Calculated properties

r²SCAN gives ordered Hf0.5Ti0.5Pd2Zn [P4/mmm, No. 123] a plasma energy of 4.77 eV, an rms Fermi velocity ⟨v_F²⟩^(1/2) of 4.76 ×10⁵ m/s, a ρ·λ of 10.7 ×10⁻¹⁶ Ω m², a plasma frequency along the direction where it is lowest of 4.75 eV, a Drude plasma energy (maximum over directions) of 4.81 eV and a ρλ product along the best axis of 10.6 ×10⁻¹⁶ Ω m². r²SCAN gives Ba2Pd4SnSb3 [P-4m2, No. 115] a plasma energy of 4.19 eV, an rms Fermi velocity ⟨v_F²⟩^(1/2) of 5.79 ×10⁵ m/s, a ρ·λ of 16.8 ×10⁻¹⁶ Ω m², a plasma frequency along the direction where it is lowest of 2.51 eV, a Drude plasma energy (maximum over directions) of 4.81 eV and a ρλ product along the best axis of 13.0 ×10⁻¹⁶ Ω m². r²SCAN gives Mg3Ni2Rh [P-3m1, No. 164] a plasma energy of 4.77 eV, an rms Fermi velocity ⟨v_F²⟩^(1/2) of 8.02 ×10⁵ m/s, a ρ·λ of 17.7 ×10⁻¹⁶ Ω m², a plasma frequency along the direction where it is lowest of 4.64 eV, a Drude plasma energy (maximum over directions) of 4.83 eV and a ρλ product along the best axis of 17.2 ×10⁻¹⁶ Ω m². r²SCAN gives ZrNi4Ga2Al [R-3m] a plasma energy of 4.97 eV, an rms Fermi velocity ⟨v_F²⟩^(1/2) of 4.50 ×10⁵ m/s, a ρ·λ of 9.88 ×10⁻¹⁶ Ω m², a plasma frequency along the direction where it is lowest of 4.48 eV, a Drude plasma energy (maximum over directions) of 5.20 eV and a ρλ product along the best axis of 9.26 ×10⁻¹⁶ Ω m². r²SCAN predicts that Sc3Ni2Al [Fd-3m, No. 227] has a plasma energy of 1.84 eV, an rms Fermi velocity ⟨v_F²⟩^(1/2) of 1.71 ×10⁵ m/s and a ρ·λ of 27.2 ×10⁻¹⁶ Ω m². r²SCAN gives Fe3Ni4Pt4 [Immm, No. 71] a plasma energy of 5.44 eV, an rms Fermi velocity ⟨v_F²⟩^(1/2) of 4.48 ×10⁵ m/s, a ρ·λ of 9.94 ×10⁻¹⁶ Ω m², a plasma frequency along the direction where it is lowest of 4.58 eV, a Drude plasma energy (maximum over directions) of 6.60 eV and a ρλ product along the best axis of 5.79 ×10⁻¹⁶ Ω m². r²SCAN gives Mg3Ir2In3 [P-62m, No. 189] a plasma energy of 5.54 eV, an rms Fermi velocity ⟨v_F²⟩^(1/2) of 7.78 ×10⁵ m/s, a ρ·λ of 13.5 ×10⁻¹⁶ Ω m², a plasma frequency along the direction where it is lowest of 4.45 eV, a Drude plasma energy (maximum over directions) of 6.01 eV and a ρλ product along the best axis of 12.3 ×10⁻¹⁶ Ω m². r²SCAN gives Sc2Pd4ZnSn [R-3m, No. 166] a plasma energy of 4.28 eV, an rms Fermi velocity ⟨v_F²⟩^(1/2) of 5.82 ×10⁵ m/s, a ρ·λ of 16.3 ×10⁻¹⁶ Ω m², a plasma frequency along the direction where it is lowest of 3.52 eV, a Drude plasma energy (maximum over directions) of 4.61 eV and a ρλ product along the best axis of 14.1 ×10⁻¹⁶ Ω m². r²SCAN predicts that Pd4Cu3Al [I4/mmm, No. 139] has a plasma energy of 5.35 eV, an rms Fermi velocity ⟨v_F²⟩^(1/2) of 7.99 ×10⁵ m/s, a ρ·λ of 14.8 ×10⁻¹⁶ Ω m², a plasma frequency along the direction where it is lowest of 5.23 eV, a Drude plasma energy (maximum over directions) of 5.41 eV and a ρλ product along the best axis of 14.2 ×10⁻¹⁶ Ω m². r2SCAN+rVV10 gives La8CoIr3 [R-3m, No. 166] a plasma energy of 3.23 eV, an rms Fermi velocity ⟨v_F²⟩^(1/2) of 3.59 ×10⁵ m/s, a ρ·λ of 18.7 ×10⁻¹⁶ Ω m², a plasma frequency along the direction where it is lowest of 2.91 eV, a Drude plasma energy (maximum over directions) of 3.38 eV and a ρλ product along the best axis of 17.2 ×10⁻¹⁶ Ω m². r²SCAN predicts that Sc11Pd4Ag9 [Cmmm, No. 65] has a plasma energy of 3.65 eV, an rms Fermi velocity ⟨v_F²⟩^(1/2) of 3.75 ×10⁵ m/s, a ρ·λ of 15.1 ×10⁻¹⁶ Ω m², a plasma frequency along the direction where it is lowest of 3.18 eV, a Drude plasma energy (maximum over directions) of 4.12 eV and a ρλ product along the best axis of 12.9 ×10⁻¹⁶ Ω m². r²SCAN gives ScPt5Zn4 [P4/mmm] a plasma energy of 4.96 eV, an rms Fermi velocity ⟨v_F²⟩^(1/2) of 6.75 ×10⁵ m/s, a ρ·λ of 15.4 ×10⁻¹⁶ Ω m², a plasma frequency along the direction where it is lowest of 4.57 eV, a Drude plasma energy (maximum over directions) of 5.15 eV and a ρλ product along the best axis of 13.8 ×10⁻¹⁶ Ω m². r²SCAN predicts that Li2Au4AlSn [R-3m] has a plasma energy of 7.15 eV, an rms Fermi velocity ⟨v_F²⟩^(1/2) of 11.3 ×10⁵ m/s, a ρ·λ of 11.2 ×10⁻¹⁶ Ω m², a plasma frequency along the direction where it is lowest of 6.96 eV, a Drude plasma energy (maximum over directions) of 7.24 eV and a ρλ product along the best axis of 10.9 ×10⁻¹⁶ Ω m². r2SCAN+rVV10 gives La3SeS3 [R-3, No. 148] a plasma energy of 1.94 eV, an rms Fermi velocity ⟨v_F²⟩^(1/2) of 3.02 ×10⁵ m/s, a ρ·λ of 43.3 ×10⁻¹⁶ Ω m², a plasma frequency along the direction where it is lowest of 1.78 eV, a Drude plasma energy (maximum over directions) of 2.23 eV and a ρλ product along the best axis of 39.4 ×10⁻¹⁶ Ω m². r²SCAN predicts that ZrCoNi [Imma] has a plasma energy of 2.30 eV, an rms Fermi velocity ⟨v_F²⟩^(1/2) of 1.81 ×10⁵ m/s, a ρ·λ of 18.1 ×10⁻¹⁶ Ω m², a plasma frequency along the direction where it is lowest of 2.18 eV, a Drude plasma energy (maximum over directions) of 2.42 eV and a ρλ product along the best axis of 16.4 ×10⁻¹⁶ Ω m². r²SCAN gives LiRuO2 [Pnnm] a plasma energy of 3.72 eV, an rms Fermi velocity ⟨v_F²⟩^(1/2) of 3.48 ×10⁵ m/s, a ρ·λ of 13.8 ×10⁻¹⁶ Ω m², a plasma frequency along the direction where it is lowest of 2.29 eV, a Drude plasma energy (maximum over directions) of 5.49 eV and a ρλ product along the best axis of 7.53 ×10⁻¹⁶ Ω m².